Im-3m Na(110) on C2/m NbAs2(10-1) by r²SCAN+rVV10 => work of separation 1.22 J/m², shortest distance across 2.85 Å, contact potential -2.20 eV
cubic La3Cu3Bi4 (space group I-43d, #220), neutral Cu vacancy (V(Cu)), Cu-rich by r²SCAN+rVV10 => formation energy 0.18 eV
tetragonal NiTiTeO6 (space group P42nm, #102) by r2SCAN => density 5.70 g/cm³, energy above competing phases -27 meV/atom, cohesive energy 5.07 eV/atom
NiSi/Si(110) interface by r2SCAN => interface energy 1.32 J/m²